{"formula": "triclinic Am1 F6 K1 Na1", "sg": "P-1", "xc": "DFT-r2SCAN", "electrons per atom (filled shells, K 3p)": 6.0, "band centre from the valence band top (filled shells, K 3p) [eV]": -10.39, "electrons per atom (filled shells, Am 6d)": 1.1, "band centre from the valence band top (filled shells, Am 6d) [eV]": -3.80, "electrons per atom (filled shells, Am 5f)": 5.6, "band centre from the valence band top (filled shells, Am 5f) [eV]": -1.26}
{"formula": "hexagonal Ca1 Rh3 Si1 Sn1", "sg": "P-6m2", "xc": "DFT-r2SCAN", "electrons per atom (filled shells, Rh 4d)": 8.5, "band centre from the Fermi level (filled shells, Rh 4d) [eV]": -2.49, "electrons per atom (filled shells, Sn 5s)": 1.4, "band centre from the Fermi level (filled shells, Sn 5s) [eV]": -8.20, "electrons per atom (filled shells, Sn 5p)": 2.7, "band centre from the Fermi level (filled shells, Sn 5p) [eV]": -3.56}
{"formula": "cubic Ga1 Pd1 V6", "sg": "Pm-3", "xc": "DFT-r2SCAN", "electrons per atom (filled shells, V 3d)": 3.9, "band centre from the Fermi level (filled shells, V 3d) [eV]": -1.58, "electrons per atom (filled shells, Pd 4d)": 9.1, "band centre from the Fermi level (filled shells, Pd 4d) [eV]": -4.51, "electrons per atom (filled shells, Ga 4s)": 1.2, "band centre from the Fermi level (filled shells, Ga 4s) [eV]": -7.43}
{"formula": "orthorhombic Al2 Co1 Sr1", "sg": "Cmcm", "xc": "DFT-r2SCAN", "electrons per atom (filled shells, Co 3d)": 8.1, "band centre from the Fermi level (filled shells, Co 3d) [eV]": -1.41, "electrons per atom (filled shells, Al 3p)": 2.5, "band centre from the Fermi level (filled shells, Al 3p) [eV]": -2.60}
{"formula": "tetragonal Ir3 La2 Pd1 Sb4", "sg": "P-4m2", "xc": "DFT-r2SCAN", "electrons per atom (filled shells, La 5d)": 2.2, "band centre from the Fermi level (filled shells, La 5d) [eV]": -2.56, "electrons per atom (filled shells, La 4f)": 0.2, "band centre from the Fermi level (filled shells, La 4f) [eV]": -1.77, "electrons per atom (filled shells, Ir 5d)": 8.2, "band centre from the Fermi level (filled shells, Ir 5d) [eV]": -2.91}
{"formula": "orthorhombic Cl1 H2 O2 Yb1", "sg": "Pnma", "xc": "r2SCAN+rVV10", "electrons per atom (filled shells, H 1s)": 0.3, "band centre from the valence band top (filled shells, H 1s) [eV]": -5.70, "electrons per atom (filled shells, Cl 3p)": 5.5, "band centre from the valence band top (filled shells, Cl 3p) [eV]": -1.45}
{"formula": "orthorhombic Ba1 In3 Rh1", "sg": "Cmmm", "xc": "DFT-r2SCAN", "electrons per atom (filled shells, Ba 5p)": 5.9, "band centre from the Fermi level (filled shells, Ba 5p) [eV]": -13.81, "electrons per atom (filled shells, Rh 4d)": 8.5, "band centre from the Fermi level (filled shells, Rh 4d) [eV]": -2.12, "electrons per atom (filled shells, In 5s)": 1.2, "band centre from the Fermi level (filled shells, In 5s) [eV]": -5.40}
{"formula": "(C10H10N2)(C4O4)", "sg": "P-1", "xc": "r2SCAN+rVV10", "electrons per atom (filled shells, C 2p)": 2.6, "band centre from the valence band top (filled shells, C 2p) [eV]": -5.09, "electrons per atom (filled shells, H 1s)": 0.6, "band centre from the valence band top (filled shells, H 1s) [eV]": -6.46, "electrons per atom (filled shells, O 2p)": 4.7, "band centre from the valence band top (filled shells, O 2p) [eV]": -2.72}
{"formula": "trigonal Mg2 Ra1 Sb2", "sg": "P-3m1", "xc": "r2SCAN+rVV10", "electrons per atom (filled shells, Sb 5s)": 1.8, "band centre from the valence band top (filled shells, Sb 5s) [eV]": -8.47, "electrons per atom (filled shells, Sb 5p)": 5.0, "band centre from the valence band top (filled shells, Sb 5p) [eV]": -1.60}
{"formula": "monoclinic Ba8 Cr3 N8", "sg": "C2/m", "xc": "DFT-r2SCAN", "electrons per atom (filled shells, Ba 5p)": 6.0, "band centre from the valence band top (filled shells, Ba 5p) [eV]": -13.87, "electrons per atom (filled shells, Cr 3d)": 4.6, "band centre from the valence band top (filled shells, Cr 3d) [eV]": -3.12, "electrons per atom (filled shells, N 2p)": 4.3, "band centre from the valence band top (filled shells, N 2p) [eV]": -3.43}
{"formula": "CsLuS2", "sg": "P63/mmc", "xc": "r2SCAN+rVV10", "electrons per atom (filled shells, Cs 5p)": 5.9, "band centre from the valence band top (filled shells, Cs 5p) [eV]": -8.17, "electrons per atom (filled shells, Lu 5d)": 1.8, "electrons per atom (filled shells, Lu 4f)": 14, "band centre from the valence band top (filled shells, Lu 4f) [eV]": -3.54, "electrons per atom (filled shells, S 3p)": 4.9}
{"formula": "tetragonal Fe1 Pt2 Zr1", "sg": "P4/mmm", "xc": "DFT-r2SCAN", "electrons per atom (filled shells, Zr 4d)": 3.1, "band centre from the Fermi level (filled shells, Zr 4d) [eV]": -3.59, "electrons per atom (filled shells, Fe 3d)": 6.7, "band centre from the Fermi level (filled shells, Fe 3d) [eV]": -2.80, "electrons per atom (filled shells, Pt 5d)": 8.9, "band centre from the Fermi level (filled shells, Pt 5d) [eV]": -4.27}
{"formula": "Pd6Au5In", "sg": "Cmmm", "xc": "DFT-r2SCAN", "electrons per atom (filled shells, In 5p)": 2.0, "band centre from the Fermi level (filled shells, In 5p) [eV]": -3.90}
{"formula": "rhombohedral Cd1 S1 Se1 Zn1", "sg": "R3m", "xc": "DFT-r2SCAN", "electrons per atom (filled shells, S 3p)": 5.2, "band centre from the valence band top (filled shells, S 3p) [eV]": -2.95}
{"formula": "monoclinic Ba3 O16 P4 Sb2", "sg": "C2/c", "xc": "DFT-r2SCAN", "electrons per atom (filled shells, Ba 5p)": 6.0, "band centre from the valence band top (filled shells, Ba 5p) [eV]": -10.22, "electrons per atom (filled shells, Sb 5s)": 1.7, "band centre from the valence band top (filled shells, Sb 5s) [eV]": -5.89, "electrons per atom (filled shells, Sb 5p)": 1.4, "band centre from the valence band top (filled shells, Sb 5p) [eV]": -4.03}
{"formula": "monoclinic Al1 Cs1 P2 S5 Se2", "sg": "C2", "xc": "r2SCAN+rVV10", "electrons per atom (filled shells, S 3p)": 4.6, "band centre from the valence band top (filled shells, S 3p) [eV]": -2.53}
{"formula": "orthorhombic Al1 Au2 Mg6", "sg": "Immm", "xc": "DFT-r2SCAN", "electrons per atom (filled shells, Au 5d)": 9.8, "band centre from the Fermi level (filled shells, Au 5d) [eV]": -5.51, "electrons per atom (filled shells, Al 3p)": 3.5, "band centre from the Fermi level (filled shells, Al 3p) [eV]": -2.72}
{"formula": "hexagonal Ge1 Hf1 Ni2", "sg": "P6_3/mmc", "xc": "DFT-r2SCAN", "electrons per atom (filled shells, Ni 3d)": 8.8, "band centre from the Fermi level (filled shells, Ni 3d) [eV]": -2.51, "electrons per atom (filled shells, Hf 5d)": 3.1, "band centre from the Fermi level (filled shells, Hf 5d) [eV]": -2.99, "electrons per atom (filled shells, Ge 4s)": 1.4, "band centre from the Fermi level (filled shells, Ge 4s) [eV]": -9.96}
{"formula": "orthorhombic Co1 Mn5", "sg": "Cmmm", "xc": "DFT-r2SCAN", "electrons per atom (filled shells, Mn 3d)": 5.6, "band centre from the Fermi level (filled shells, Mn 3d) [eV]": -3.37, "electrons per atom (filled shells, Co 3d)": 7.8, "band centre from the Fermi level (filled shells, Co 3d) [eV]": -2.30}
{"formula": "hexagonal Bi2 Cs5 Rb1", "sg": "P-6m2", "xc": "r2SCAN+rVV10", "electrons per atom (filled shells, Cs 5p)": 6.0, "band centre from the valence band top (filled shells, Cs 5p) [eV]": -10.07, "electrons per atom (filled shells, Rb 4p)": 6.0, "band centre from the valence band top (filled shells, Rb 4p) [eV]": -12.55, "electrons per atom (filled shells, Bi 6s)": 1.8, "band centre from the valence band top (filled shells, Bi 6s) [eV]": -8.98}
{"formula": "tetragonal In1 Mg1 Sr4", "sg": "P4/mmm", "xc": "DFT-r2SCAN", "electrons per atom (filled shells, In 5s)": 1.7, "band centre from the Fermi level (filled shells, In 5s) [eV]": -5.08, "electrons per atom (filled shells, In 5p)": 3.1, "band centre from the Fermi level (filled shells, In 5p) [eV]": -1.10}
{"formula": "rhombohedral Ca4 O6 Pd1", "sg": "R-3c", "xc": "DFT-r2SCAN", "electrons per atom (filled shells, Pd 4d)": 7.9, "band centre from the valence band top (filled shells, Pd 4d) [eV]": -3.82, "electrons per atom (filled shells, O 2p)": 5.2, "band centre from the valence band top (filled shells, O 2p) [eV]": -2.03}
{"formula": "orthorhombic Ag1 Mg1 Sc1", "sg": "Pnma", "xc": "DFT-r2SCAN", "electrons per atom (filled shells, Sc 3d)": 1.9, "band centre from the Fermi level (filled shells, Sc 3d) [eV]": -1.34, "electrons per atom (filled shells, Ag 4d)": 9.8, "band centre from the Fermi level (filled shells, Ag 4d) [eV]": -5.46}
{"formula": "rhombohedral Fe3 Zr1", "sg": "R-3m", "xc": "DFT-r2SCAN", "electrons per atom (filled shells, Zr 4d)": 3.1, "band centre from the Fermi level (filled shells, Zr 4d) [eV]": -2.32, "electrons per atom (filled shells, Fe 3d)": 6.8, "band centre from the Fermi level (filled shells, Fe 3d) [eV]": -2.48}